DFT results

At the r²SCAN+U level, Sr3NiPtO6 in R-3c shows an average linear thermal expansion coefficient at 300 K of 12.5 ×10⁻⁶ K⁻¹, an average linear CTE (300–1000 K) of 13.7 ×10⁻⁶ K⁻¹, a coefficient of thermal expansion at 300 K in the full quasiharmonic approximation of 13.3 ×10⁻⁶ K⁻¹, a thermodynamic Gruneisen parameter (300 K) of 1.74, an isochoric temperature derivative of pressure at 300 K of 4.4 MPa/K and a zero-point volume expansion of 0.75 % of volume.
At the DFT (r2SCAN) level, AgZnGaS3 in Cm shows an average linear thermal expansion coefficient at 300 K of 7.5 ×10⁻⁶ K⁻¹, an average linear CTE (300–1000 K) of 8.3 ×10⁻⁶ K⁻¹, a coefficient of thermal expansion at 300 K in the full quasiharmonic approximation of 7.7 ×10⁻⁶ K⁻¹, a thermodynamic Gruneisen parameter (300 K) of 0.87, an isochoric temperature derivative of pressure at 300 K of 1.6 MPa/K and a zero-point volume expansion of 0.51 % of volume.
According to r²SCAN+U, CoNbO4 in C2/m has an average linear thermal expansion coefficient at 300 K of 3.1 ×10⁻⁶ K⁻¹, an average linear CTE (300–1000 K) of 4.4 ×10⁻⁶ K⁻¹, a coefficient of thermal expansion at 300 K in the full quasiharmonic approximation of 3.1 ×10⁻⁶ K⁻¹, a thermodynamic Gruneisen parameter (300 K) of 0.69, an isochoric temperature derivative of pressure at 300 K of 1.7 MPa/K and a zero-point volume expansion of 0.61 % of volume.
According to DFT (r2SCAN), RuIn3 in P42/mnm has an average linear thermal expansion coefficient at 300 K of 8.1 ×10⁻⁶ K⁻¹, an average linear CTE (300–1000 K) of 8.4 ×10⁻⁶ K⁻¹, a coefficient of thermal expansion at 300 K in the full quasiharmonic approximation of 8.5 ×10⁻⁶ K⁻¹, a thermodynamic Gruneisen parameter (300 K) of 1.27, an isochoric temperature derivative of pressure at 300 K of 2.2 MPa/K and a zero-point volume expansion of 0.29 % of volume.
At the DFT (r2SCAN) level, ZnIn2SnO6 in R3 shows an average linear thermal expansion coefficient at 300 K of 7.5 ×10⁻⁶ K⁻¹, an average linear CTE (300–1000 K) of 8.8 ×10⁻⁶ K⁻¹, a coefficient of thermal expansion at 300 K in the full quasiharmonic approximation of 7.8 ×10⁻⁶ K⁻¹, a thermodynamic Gruneisen parameter (300 K) of 1.31, an isochoric temperature derivative of pressure at 300 K of 3.6 MPa/K and a zero-point volume expansion of 0.67 % of volume.
In the lab, Cr5B3 (I4/mcm) shows a linear thermal expansion coefficient of 13.7 10⁻⁶/K (300 to 1300 K). According to DFT (r2SCAN), Cr5B3 in I4/mcm has an average linear thermal expansion coefficient at 300 K of 6.0 ×10⁻⁶ K⁻¹, an average linear CTE (300–1000 K) of 7.4 ×10⁻⁶ K⁻¹, a coefficient of thermal expansion at 300 K in the full quasiharmonic approximation of 6.1 ×10⁻⁶ K⁻¹, an electronic contribution to the thermal expansion coefficient of 0.1 ×10⁻⁶ K⁻¹, a thermodynamic Gruneisen parameter (300 K) of 1.57 and an isochoric temperature derivative of pressure at 300 K of 5.4 MPa/K.